Zr67Cu33 glass (at.%) by r2SCAN (remark: a learned potential made the glass) => density 7.03 g/cm³
Sr3Au2Al3 intermetallic (Cmcm, no. 63) by r2SCAN => reflectance (450 nm) 46 %, reflectance (550 nm) 47 %, reflectance (633 nm) 55 %, reflectance (650 nm) 55 %
HgP2 (mercury phosphide) (Pna2_1, no. 33) by r2SCAN + spin-orbit coupling => undoped Seebeck coefficient (a, 900 K) 178 μV/K, undoped Seebeck coefficient (b, 900 K) -84 μV/K, undoped Seebeck coefficient (c, 900 K) 48 μV/K
Sr2MnAlS5 (strontium manganese aluminum sulfide) (P1, no. 1) by r2SCAN => distance to the next valence band of its spin 0.00 eV
LaBiO3 (C2/m) by r2SCAN+U => calculated band gap 1.4 eV
PbY6O12 (lead yttrium oxide) (P-1, no. 2) by r2SCAN => formation energy -3.2 eV per atom
ScNi3 (Pm-3m) by r2SCAN+rVV10 => volume 12 Å³ per atom
eta-Mn3N2 (I4/mmm, no. 139), dilute solid solution of silicon by r2SCAN (remark: it replaces Mn; with a chemical potential of -0.29 eV for the replaced atom) => heat of solution from its element 0.74 eV
Lu3GaAlN5 (I4mm) by DD-r2SCANH => calculated smallest direct gap 1.058 eV
Cd2GeSiAs4 (I-4), Si vacancy, in the growth that favours it most by r2SCAN+rVV10 with HSE06 band edges (remark: further charges may be stable) => formation energy with Fermi level in mid gap 1.58 eV
CsKLi2O2 (Cm), on the lattice of CsKIn2O2 by MACE-MPA-0 (machine-learned potential) => lowest optical phonon at the zone centre (negative if imaginary) 45.42 cm⁻¹
Ba3Ti2O7 (Fmm2), O vacancy, site 4a at 0 0 0.51, in the growth that favours it most by r2SCAN with HSE06 band edges (remark: further charges may be stable) => formation energy with Fermi level in mid gap -2.79 eV
Co(NO3)2·2H2O (P2_1/c, no. 14) by r2SCAN+U+rVV10 => rms displacement at 298 K (H, a) 0.200 Å, rms displacement at 298 K (H, b) 0.220 Å, rms displacement at 298 K (H, c) 0.209 Å, rms displacement at 298 K (O, a) 0.119 Å, rms displacement at 298 K (O, b) 0.129 Å, rms displacement at 298 K (O, c) 0.132 Å
VCo intermetallic (Pm-3m, no. 221) by r2SCAN => electrons per atom (filled shells, V 3d) 4.0, band centre from the Fermi level (filled shells, V 3d) -2.10 eV, electrons per atom (filled shells, Co 3d) 7.7, band centre from the Fermi level (filled shells, Co 3d) -2.71 eV
KCaP3O9 (P-6c2) by r2SCAN => electron Frohlich coupling 2.87, electron polaron binding 176 meV, electron polaron mass 0.99 m_e, hole Frohlich coupling 9.04, mean longitudinal polar phonon 59 meV
Pb0.743Cd0.257Te (Fm-3m, no. 225), random-alloy phase by r2SCAN+rVV10 (remark: The semilocal gap was 0.16 eV narrower at other k-points than at the end members' valleys, so the gap is too wide by about that) => volume 32 Å³ per atom
Pb3Sc4O12 (P-1) by r2SCAN => magnetic moment 0.0 μB per atom
ZnGeTeO6 (P312, no. 149) by r2SCAN => rms displacement at 298 K (O, c) 0.075 Å, rms displacement at 298 K (O, perpendicular to c) 0.071 Å
LaAu2In intermetallic (Pmmn, no. 59) by r2SCAN => states at Fermi level with spin-orbit coupling 0.46 per eV per atom
Ag2HgSiS4 (Pmn2_1, no. 31), V_S, site 2a at 0 0.39 0.87, in the growth that favours it most by r2SCAN with HSE06 band edges (remark: further charges may be stable) => formation energy with Fermi level at valence band top (charge +2) 0.32 eV, formation energy with Fermi level at valence band top (charge +1) 1.53 eV, formation energy with Fermi level at valence band top (charge 0) 1.37 eV
Ti4O3N2 (Immm, no. 71) by r2SCAN => volume 10 Å³ per atom
Co2Pd3Ni3 intermetallic (Cm, no. 8), Ag_Pd (next to 2 Co, 5 Ni and 5 Pd), 1 in 9 by PBEsol => density of states within about 0.4 eV of the Fermi level 1.224 states/eV per atom, spin polarisation near the Fermi level -64.39 %, net spin moment of the cell 19.11 μB, largest spin moment on one atom 1.869 μB
Mg6Rh2Ir intermetallic (P-3m1, no. 164) by r2SCAN => states at Fermi level with spin-orbit coupling 0.33 per eV per atom, cohesive energy with spin-orbit coupling 3.35 eV/atom
Rb5KI6 (C2/m) by r2SCAN + spin-orbit coupling => r2SCAN gap with the coupling 4.24 eV